Simulation summary

When CaLa3Y3 (P-1) is calculated with r2SCAN, the 3d-projected local density of states at the Fermi level per eV per calcium atom is 0.45, the 5d-projected local density of states at the Fermi level per eV per lanthanum atom is 0.99, the 4f-projected local density of states at the Fermi level per eV per lanthanum atom is 0.11 and the 4d-projected local density of states at the Fermi level per eV per yttrium atom is 1.08.

We ran r2SCAN on SrMnGa2Ge (P4/mmm) and found that its 4d-projected local density of states at the Fermi level per eV per strontium atom is 0.38, its 3d-projected local density of states at the Fermi level per eV per manganese atom is 0.38, its 4s-projected local density of states at the Fermi level per eV per gallium atom is 0.029, its 4p-projected local density of states at the Fermi level per eV per gallium atom is 0.18, its 4s-projected local density of states at the Fermi level per eV per germanium atom is 0.015 and its 4p-projected local density of states at the Fermi level per eV per germanium atom is 0.36.

When VMo2Al (P42/mmc) is calculated with r2SCAN, the 3d-projected local density of states at the Fermi level per eV per vanadium atom is 1.19, the 4d-projected local density of states at the Fermi level per eV per molybdenum atom is 0.36 and the 3p-projected local density of states at the Fermi level per eV per aluminum atom is 0.17.

We ran r2SCAN on Ti12Zn3Sb (Pmmm) and found that its 3d-projected local density of states at the Fermi level per eV per titanium atom is 0.84, its 3d-projected local density of states at the Fermi level per eV per zinc atom is 0.020, its 5s-projected local density of states at the Fermi level per eV per antimony atom is 0.013 and its 5p-projected local density of states at the Fermi level per eV per antimony atom is 0.13.